SrSnS3 (space group Pnma) by r²SCAN + SOC (remark: The undoped crystal's own electrons and holes change the coefficient by 10 μV/K or more up to 10¹⁸ per cm³ at 900 K, and the second set's often at heavier doping and lower temperature too. Those values hang on the gap, and on giving electrons and holes the same relaxation time. r2SCAN usually makes a gap too narrow. HSE06 gives these bands a gap of 1.61 eV) → undoped Seebeck coefficient (600 K) -201 μV/K, undoped Seebeck coefficient (900 K) -152 μV/K
Sr2Ag2ZrS5 (space group C2/m), electrons by HSE06 + SOC → Seebeck coefficient at 600 K (doping 1e+18 per cm³) -567 μV/K, Seebeck coefficient at 600 K (doping 1e+19 per cm³) -370 μV/K, Seebeck coefficient at 600 K (doping 1e+20 per cm³) -182 μV/K, Seebeck coefficient at 600 K (doping 1e+21 per cm³) -41 μV/K
Cu7Ag (space group Fm-3m) by HSE → calculated band gap 0.00 eV
IrPd5 (space group Cmmm) by r²SCAN + SOC → magnetic hardness parameter 6.38, bound on the energy product 12 kJ/m³, spin magnetisation 0.24 T
TlTmCdCl6 (space group P-31c) by HSE (remark: 4f levels left out) → calculated least direct gap 4.72 eV, calculated band gap with spin-orbit coupling 4.67 eV, calculated least direct gap with spin-orbit coupling 4.67 eV
TaMoS2Se2 (space group R3m) by rev-vdW-DF2 → formation energy -0.92 eV/atom
BaCu2(PO4)2·H2O (space group P212121) by r²SCAN → hole mass (along b) 23 m_e
CsAgSrBr4 (space group P21/m) by r²SCAN+rVV10 → energy above hull 45 meV/atom, cohesive energy 3.41 eV/atom, density 4.48 g/cm³
U2SbTe (space group R-3m) by r²SCAN+rVV10 → largest atomic moment 2.63 μB, magnetisation 0.56 T, size of the spin polarisation at Fermi level 36 %, lead of parallel spins over the best other order 26 meV per magnetic atom
Nb2GaC(0001)/cubic ZrO2(111) contact by r²SCAN+rVV10 with HSE06 band edges (remark: this method failed a lab check: a barrier's change between two metals on one substrate) → electron barrier 1.03 eV, hole barrier 3.97 eV
glassy ZrSiOxNy (Zr:Si = 76:24, O:N = 68:32) by r²SCAN+rVV10 (remark: a learned potential made the glass) → Cahill-Pohl minimum thermal conductivity at 300 K 1.1 W/(m K), Cahill-Pohl minimum thermal conductivity at high temperature 1.3 W/(m K), longitudinal speed of sound 6.19 km/s, transverse speed of sound 3.27 km/s
rhombohedral Bi2Se3 (space group R-3m), Se 3d5/2 core level by HSE → binding energy from the valence band top 52.45 eV